DFT results

We ran DFT (r2SCAN) on Y8GaAs3Se4 (R-3m) and found that its shear modulus is 50.5 GPa, its Young's modulus is 124 GPa, its Poisson ratio is 0.23, its density is 5.57 g/cm³, its hydrostatic bulk modulus is 75.9 GPa and its universal anisotropy index is 0.58. We ran DFT (r2SCAN) on Pa2MoSi2 (P4/mbm) and found that its width of hyperbolic range is 0.00 eV and its mean interband ε2 from 800 to 2500 nm is 52. We ran r²SCAN+U on orthorhombic VPO4 (Cmcm) (temperature: 300 K) and found that its frequency below which heat is carried (50%) is 108 cm-1 and its frequency below which heat is carried (90%) is 258 cm-1. We ran HISS on a (001)-oriented slab of Ag4Cu (~11 Å slab cut parallel to {103} of the tetragonal parent structure, with Zn occupying the outermost Ag sites) and found that its work function is 4.15 eV. We ran DFT (r2SCAN) on CaLaNi6Pd2B2 (P6/mmm) and found that its absorption of a small sphere in water (400 to 700 nm) is 16 μm²/μm³ and its absorption of a small sphere in water (700 to 1350 nm) is 5.0 μm²/μm³. When KInSb4 (Fdd2) is calculated with DFT (r2SCAN), the bulk modulus is 27 GPa. We ran r²SCAN+rVV10 on Sr6ZnBi2 (P-62m) and found that its site moments (Zn) is -0.08 μB. We ran revTPSS on Rb2Ag2HfSe4 (C222) and found that its hole mass (harmonic mean over directions) is 0.749 m_e. When Y2Pd5In (I4mm) is calculated with DFT (r2SCAN), the mean Bader basin volume (Y) is 14.0 Å³, the mean Bader basin volume (Pd) is 20.1 Å³ and the mean Bader basin volume (In) is 18.9 Å³. When Mg3Al2N4 (C2/c) is calculated with DFT (r2SCAN), the nearest neighbours (Al–N) is 1.86 Å and the nearest neighbours (Mg–N) is 2.14 Å. When KNa2PuBr6 (R3) is calculated with r²SCAN+U, the sizes of spin moments (with spin-orbit coupling, Pu) is 4.65 μB and the net spin moment (with spin-orbit coupling) is 4.86 μB per formula unit. We ran r²SCAN shifted to the HSE06 gap on PbBiSbO6 (P-31c) and found that its refractive index at 589 nm (across c) is 2.36 and its refractive index at 589 nm (along c) is 2.33. When KCr5Se8 (C2/m) is calculated with r²SCAN shifted to the HSE06 gap, the refractive index at long wavelengths is 3.29, the electronic permittivity is 10.8, the refractive index at 589 nm is 3.32, the birefringence at long wavelengths is 0.196, the birefringence at 589 nm is 0.733 and the onset of direct absorption at 1 per μm is 1.23 eV. When alpha-Sr3(PO4)2 (temperature: 300 K) is calculated with DFT (r2SCAN), the lattice thermal conductivity is 1.8 W/(m K), the isotopically pure lattice thermal conductivity is 1.8 W/(m K) and the isochoric heat capacity is 2.29 MJ/(m³ K). We ran r²SCAN-L on Ag2Zn5Al (I4/mmm) (initial space group I4/mmm) (remark: doubtful: it includes the strain energy of another functional's geometry) and found that its formation energy is 0.05 eV per atom. When Ba4BiP2 (I-42d) is calculated with r²SCAN+rVV10, the plasma frequency is 1.39 eV, the rms Fermi velocity is 1.64 ×10⁵ m/s, the resistivity times mean free path is 50.5 ×10⁻¹⁶ Ω m², the lowest plasma frequency is 1.36 eV, the highest plasma frequency is 1.40 eV and the resistivity times mean free path along best axis is 49.8 ×10⁻¹⁶ Ω m². When Mg on the Mo site (Mg_Mo) in MoAl5 (R-3c) (site fraction 1/8) is calculated with MACE-MPA-0 (machine-learned potential), the substitution energy is 2.27 eV. We ran HSE06+BSE on C10H6Ga2F4N4 (C2/m) and found that its binding energy of the lowest direct exciton is 1.473 eV, its energy of the lowest bright exciton is 3.643 eV and its refractive index at 589 nm with excitons is 1.839. When CsCeP2S6 (P21/c) is calculated with r²SCAN+rVV10 (remark: One compound that might be among its lowest competing phases, Cs3Ce5P6S24 (structure by analogy, space group Cc, with 76 atoms in its primitive cell), went uncalculated, so the energy above the hull may be too low), the energy above hull is 0.0 meV/atom. We ran DFT (r2SCAN) on Cu2HgGeS2Te2 (Fmm2) (ε_biax = +1.6% in the (010) plane, all other strains zero) and found that its density of states within about 0.2 eV of the Fermi level is 0.098 states/eV per atom, its energy relative to the unstrained cell is 4.963 meV/atom and its mean in-plane stress, positive in tension is 1.968 GPa. When BaZn2GaP (I4mm) is calculated with DFT (r2SCAN), the lattice constant a is 4.532 Å and the lattice constant c is 10.19 Å. We ran r²SCAN+U on Rb2CaVF6 (Fm-3m) and found that its electron density of states mass is 0.50 m_e, its effective density of conduction states at 300 K is 8.8e+18 per cm³, its distance to the next conduction band of its spin is 1.21 eV, its hole density of states mass is 24 m_e, its effective density of valence states at 300 K is 3e+21 per cm³ and its distance to the next valence band of its spin is 0.00 eV. When Mg2ZnO3 (Immm) (sheared by +3.6% between the [010] and [100] axes) is calculated with DFT-PBEsol, the lowest optical phonon at the zone centre (negative if imaginary) is 158.4 cm⁻¹, the mean lattice thermal conductivity at 300 K is 15.50 W/(m K) and the mean lattice thermal conductivity at 300 K with a single isotope of each element is 15.88 W/(m K). When In2BiTe (R-3m) is calculated with DFT (r2SCAN), the electron phonon coupling lambda is 0.67, the three lowest branches share of lambda is 37 %, the superconducting temperature is 1.8 K, the superconducting temperature anisotropic is 1.8 K, the superconducting temperature by McMillan's formula is 2.0 K and the superconducting temperature by Allen and Dynes formula is 2.0 K. We ran r²SCAN+rVV10 on Sr2N (R-3m) and found that its unscreened plasma energy of free electrons is 2.62 eV, its least unscreened plasma energy over polarisations is 1.00 eV, its lowest plasmon is 1.27 eV, its interband onset is 1.54 eV, its width of clear window above plasmon is 0.27 eV and its sunlight absorbed by an opaque piece is 69 %. When CsIrO2 (P-3m1) is calculated with DFT-PBEsol, the static dielectric constant is 15.3. We ran DFT (r2SCAN) on GaTaO4 (C2/m) (at 600 K) and found that its lattice thermal conductivity is 4.5 W/(m K), its isotopically pure lattice thermal conductivity is 4.5 W/(m K), its lattice thermal conductivity in 100 nm grains is 3.1 W/(m K), its lattice thermal diffusivity is 1.5 mm²/s, its isochoric heat capacity is 3.04 MJ/(m³ K) and its heat capacity weighted anharmonic linewidth percent of frequency is 5.2. When CaPtP (I41md) is calculated with DFT (r2SCAN), the absorption of a small sphere in water (400 to 700 nm) is 20 μm²/μm³ and the absorption of a small sphere in water (700 to 1350 nm) is 12 μm²/μm³. When CaAuAl (P4/nmm) is calculated with DFT (r2SCAN), the volume is 22.1 Å³ per atom. We ran DFT (r2SCAN) on Tl2ScIO8 (Cmmm) and found that its electron density of states mass is 0.29 m_e, its effective density of conduction states at 300 K is 3.8e+18 per cm³, its distance to the next conduction band is 3.13 eV, its hole mass is 1.0 m_e, its hole density of states mass is 3.8 m_e and its effective density of valence states at 300 K is 1.9e+20 per cm³. When TaPd6Al (P4/mmm) is calculated with DFT-PBEsol, the bulk modulus is 212 GPa. When Al2AmS4 (Cccm) is calculated with r²SCAN with spin–orbit coupling, the magnetic anisotropy constant is 5.20 MJ/m³ and the magnetic anisotropy energy is 5.2 meV per magnetic atom.